Simulation summary

ScRhZn4 (space group F-43m), (111) surface, ending in 3 Zn over Rh and, on the other side, ending in Sc over Zn
functional: r2SCAN
mean surface excess energy per unit area: 1.59 J m-2
tensile surface stress averaged over both faces and all in-plane directions: 2.6 N/m

LaVI₅O₁₆ (space group P2₁/c, monoclinic)
functional: PBE+D3
local spin moment on V: 0.65 Bohr magnetons

I4/mmm WSi2(001) on Fm-3m BaTe(100)
functional: r2SCAN+rVV10 with HSE06 band edges
remark: this method failed a lab check: a barrier's change between two metals on one substrate
n-type barrier height: 0.770 eV
p-type barrier height: 1.27 eV

RbAuTe (space group Pmma, orthorhombic), electrons
functional: r2SCAN+SOC
remark: The undoped crystal's own electrons and holes change the coefficient by 10 μV/K or more up to 10¹⁸ per cm³ at 900 K, and the second set's often at heavier doping and lower temperature too. Those values hang on the gap, and on giving electrons and holes the same relaxation time. r2SCAN usually makes a gap too narrow. HSE06 gives these bands a gap of 1.40 eV
max. power factor/τ (T = 300 K): 4.2 ×10¹⁰ W/(m K² s)
max. power factor/τ (T = 600 K): 11 ×10¹⁰ W/(m K² s)
max. power factor/τ (T = 900 K): 19 ×10¹⁰ W/(m K² s)